Simulation summary

Crystal & Space group & Method & Remark & E_onset (direct absorption, α = 1/μm) [eV] & Computed absorption onset energy minus bandgap [eV] & E_onset (direct absorption, α = 10/μm) [eV] & Linear absorption coefficient (direct transitions, 589 nm) [per μm] & Theoretical maximum power conversion efficiency of a 0.5 μm thick solar cell from direct absorption [%] \\
\hline
Sr7Ca2Al3O12F3 & P1, No. 1 & r2SCAN shifted to the HSE06 gap & - & 6.48 & 0.46 & 7.18 & 0.00 & 0.0 \\
C6H13N3O2S & P-1, No. 2 & r2SCAN+rVV10 shifted to the HSE06 gap & - & 5.52 & 0.06 & 5.66 & 0.00 & 0.0 \\
potassium calcium chromium fluoride (KCaCrF6) & P-31c, No. 163 & r2SCAN+U shifted to the HSE06 gap & - & 6.11 & 0.05 & 8.78 & 0.00 & 0.0 \\
NaTi2SbO6 & P4mm & r2SCAN shifted to the HSE06 gap & - & 4.32 & 1.16 & 4.63 & 0.00 & 0.0 \\
RbPbCl3 & R-3 & r2SCAN shifted to the HSE06 gap + spin-orbit coupling & - & 4.35 & 0.32 & 4.51 & 0.00 & 0.0 \\
Na3SnSiO4(BO3) & P2_1/m, No. 11 & r2SCAN shifted to the HSE06 gap & - & 5.51 & 0.61 & 6.79 & 0.00 & 0.0 \\
SrCaNF & R3m, No. 160 & r2SCAN shifted to the HSE06 gap & - & 2.80 & 0.07 & 3.49 & 0.00 & 6.7 \\
C18H9BO3 & C2/c, No. 15 & r2SCAN+rVV10 shifted to the HSE06 gap & - & 3.50 & 0.05 & 3.56 & 0.00 & 1.2 \\
C9H10NO12Pr & P-1 & r2SCAN+rVV10 shifted to the HSE06 gap & 4f levels left out & 4.65 & 0.17 & 4.74 & 0.00 & 0.0 \\
Na2AlVF7 & Imma & r2SCAN+U shifted to the HSE06 gap & - & 5.16 & 1.70 & 9.30 & 0.00 & 0.1 \\
LiCdPO4 & Pna2_1, No. 33 & r2SCAN shifted to the HSE06 gap & - & 6.20 & 0.97 & 6.99 & 0.00 & 0.0 \\
ordered inverse spinel Mg2MnO4 & - & r2SCAN+U shifted to the HSE06 gap & - & 4.11 & 0.14 & 4.41 & 0.00 & 0.0 \\
InTaCl6 & R-3m & r2SCAN+rVV10 shifted to the HSE06 gap & - & 3.12 & 0.02 & 3.33 & 0.00 & 3.3 \\
C8H6N4 & P-1, No. 2 & r2SCAN+rVV10 shifted to the HSE06 gap & - & 4.27 & 0.06 & 4.37 & 0.00 & 0.0 \\
Ag5BiF8 & I-4m2 & r2SCAN shifted to the HSE06 gap & - & 3.53 & 0.47 & 3.80 & 0.00 & 1.0 \\
potassium yttrium borohydride & Cmcm, No. 63 & r2SCAN shifted to the HSE06 gap & - & 7.48 & 0.16 & 7.57 & 0.00 & 0.0 \\
KLiSeO3·2H2O & P1, No. 1 & r2SCAN shifted to the HSE06 gap & - & 6.44 & 0.36 & 6.49 & 0.00 & 0.0 \\
rubidium lead oxide (Rb4PbO3) & Pbca, No. 61 & r2SCAN shifted to the HSE06 gap & - & 3.31 & 0.14 & 3.47 & 0.00 & 2.2 \\
Tl2PbBe2F8 & R-3m & r2SCAN+rVV10 shifted to the HSE06 gap & - & 5.90 & 0.24 & 5.91 & 0.00 & 0.0 \\
KBeAcF6 & P21/m & r2SCAN shifted to the HSE06 gap & - & 9.29 & 0.13 & 10.14 & 0.00 & 0.0 \\
CaCo3Si4O12 & P1, No. 1 & r2SCAN+U shifted to the HSE06 gap & - & 4.33 & 0.30 & 6.44 & 0.00 & 0.0 \\
LiZrO(PO4) & C2/c, No. 15 & r2SCAN shifted to the HSE06 gap & - & 6.46 & 0.27 & 6.70 & 0.00 & 0.0 \\
Fe(N2H4)(PO4) & Pccn, No. 56 & r2SCAN shifted to the HSE06 gap & - & 3.45 & 0.04 & 3.85 & 0.00 & 1.5 \\
C22H28Cd2Cl2N4O6 & P-1 & r2SCAN+rVV10 shifted to the HSE06 gap & - & 4.64 & 0.00 & 4.65 & 0.00 & 0.0 \\